DFT results

Compound & Symmetry & Case & Method & Remark & Result \\
\hline
Y0.38Al0.34Hf0.28O0.753N0.591 glass & - & - & r2SCAN+rVV10 & a learned potential made the glass & electronic dielectric constant 4.78; static dielectric constant 19.1 \\
Ir6RhMn2 & C2/m, #12 & - & r2SCAN & - & theoretical Eg (with SOC) 0.00 eV \\
Cu2SrSi2 & I4/mmm, #139 & - & r2SCANh & - & theoretical Eg 0.00 eV \\
Hf33.33O66.67 glass & - & interstitial Fe (Fe_i), mean over sites & HSE06 & this method missed its lab check; a learned potential made the glass & E_vert(+4→+3) referenced to the valence band maximum 1.80 eV; vertical CTL (+4 → +3) depth from the CBM 3.83 eV; E_vert(+3→+2) referenced to the valence band maximum 3.19 eV; vertical CTL (+3 → +2) depth from the CBM 2.46 eV; E_vert(+2→+3) referenced to the valence band maximum 0.72 eV; vertical CTL (+2 → +3) depth from the CBM 4.93 eV \\
MnSnO(PO4) & P-1 & - & r2SCAN+U & - & zz component of the P electric-field-gradient tensor in its principal axis system -1.95 ×10²¹ V/m²; P-site field-gradient asymmetry parameter 0.91 \\
CdSiN2 & I-42d, #122 & at 4 GPa & r2SCAN & - & lowest Γ-point phonon frequency excluding acoustic modes (imaginary reported as negative) 130.2 cm⁻¹; Tr(κL)/3 at 300 K 27.92 W/mK; phonon thermal conductivity perpendicular to the c-axis at 300 K 28.82 W/mK; c-axis κ_lat at 300 K 26.12 W/mK; isotropic average of the lattice thermal conductivity tensor at 300 K in the absence of isotopic disorder 29.84 W/mK \\
Ni8Au & I4/mmm & - & r2SCAN & - & color coordinate L* 87; color coordinate a* 1; color parameter b* 5; C* (CIELAB color) 5 \\
RuMnHf2 & Fm-3m, #225 & - & PET-OMat-S (machine-learned potential) & - & lowest Γ-point phonon frequency excluding acoustic modes (imaginary reported as negative) 152.8 cm⁻¹ \\
PbFrSb & C2/m, #12 & - & r2SCAN & - & a 14.49 angstrom; cell parameter along the b axis 4.647 angstrom; lattice constant c 9.371 angstrom \\
CaSb2O6(10-12) (P-31m) on GeAsSe(001) (Pnna) & - & - & r2SCAN+rVV10 with HSE06 band edges & - & barrier height for holes going from the film to the substrate -1.79 eV; barrier height for electrons going from the substrate to the film 0.741 eV \\
SnRuSc2 & P4/mmm, #123 & - & vdW-DF-cx & doubtful & electronic DOS in a window of about ±0.2 eV centered on the Fermi energy 0.340 states/eV per atom \\
Co5Ti4Mg(001) surface & P4/mmm, #123 & - & r2SCAN & - & electron work function 3.26 eV \\
PuPr2N4 & Pbam, #55 & - & HSE06 & 4f levels left out & theoretical Eg 1.88 eV \\
InCaGe & P3m1, #156 & on the lattice of BaInGe & r2SCAN & - & avg. NN distance rNN 2.941 angstrom; mean bond length between the Ca site and its 12 nearest neighbours 3.742 angstrom \\
Y3SnSe6 & Cmc21 & - & r2SCAN+rVV10 & - & N(EF) including spin-orbit coupling 0.15 per eV per atom \\
RuPtP & F-43m & - & PBEsol & - & V/N 14.2 Å^3/atom \\